Computed values

Zr3Si3N8 (space group P-6, no. 174); MACE-MPA-0 (machine-learned potential); cell volume V (Z = 1) 189.6 Å³
TaWMoRu (space group F-43m, no. 216); MACE-MPA-0 (machine-learned potential); volume of the unit cell (16 atoms) 254.2 Å³; volume per atom 15.89 Å³
Au2MnGeS4 (space group I-4, no. 82); r2SCAN+rVV10; unit-cell volume 340.7 Å³; number of formula units Z 2; volume per atom 21.30 Å³
Ga3Al (space group I4/mmm, no. 139); AM05; volume of the unit cell 136.5 Å³; number of formula units Z 2
BiS2 (space group C2/m, no. 12); rVV10; volume of the unit cell 600.0 Å³; number of formula units Z 8; volume per atom 25.00 Å³
GeSiN2O (space group Cm, no. 8); r2SCAN; cell volume V (10 atoms) 128.2 Å³; volume per atom 12.82 Å³
K5NbO5 (space group Pbcm, no. 57); r2SCAN; unit cell volume (44 atoms) 892.3 Å³
HfSSe (space group Cm, no. 8); PET-OMat-S+D3(BJ) (machine-learned potential); volume of the conventional unit cell (Z = 6) 414.5 Å³
In2GaP3 (space group Imm2, no. 44); PBEsol; volume of the unit cell 282.0 Å³; number of formula units Z 2; volume per atom 23.50 Å³
Nd12Mn6Ga (space group Im-3, no. 204); PBE; volume of the conventional unit cell (38 atoms) 1007 Å³; volume per atom 26.49 Å³
PNS (space group I212121); r2SCAN+rVV10; unit cell volume 201.7 Å³; number of formula units Z 4
CuGePAs (space group R3m, no. 160); r2SCAN; unit-cell volume (hexagonal axes) 238.7 Å³; number of atoms in the cell 12